First-principles data

Compound & Space group & Theory & Result \\
\hline
Pb16PdZr3Ti12O48 & Pm & HSEsol & conventional cell volume (Z = 1) 1038 Å³ \\
Sr2Ga2TaNbO10 & #2 & r2SCAN & conventional cell volume 219.5 Å³; number of atoms in the cell 16 \\
SiC & #166 & SevenNet-0 (machine-learned potential) & conventional cell volume (hexagonal axes, Z = 6) 128.3 Å³ \\
Zn2SeTe & I-42d & PBEsol & conventional cell volume (16 atoms) 400.0 Å³ \\
La6As2P3Te & #12 & optB88-vdW & conventional cell volume 710.3 Å³; number of formula units Z 2 \\
CoNi3Cu4 & #35 & r2SCAN & conventional cell volume (Z = 2) 176.1 Å³ \\
ZnO & F-43m & r2SCAN & conventional cell volume (8 atoms) 94.40 Å³ \\
Sc2NiAs & Amm2 & r2SCAN+rVV10 & conventional cell volume 139.9 Å³; number of formula units Z 2; volume per atom 17.49 Å³ \\
Ca3P3N7 & #20 & r2SCAN & conventional cell volume 649.5 Å³; number of atoms in the cell 52 \\
alpha-Sn & Fd-3m & PBE & conventional cell volume 294.9 Å³; number of atoms in the cell 8 \\
KZn15S15Cl & Pm & r2SCANh & conventional cell volume (32 atoms) 658.6 Å³ \\
Cd5OS4 & I-4m2 & SevenNet-0 (machine-learned potential) & conventional cell volume (Z = 2) 483.8 Å³ \\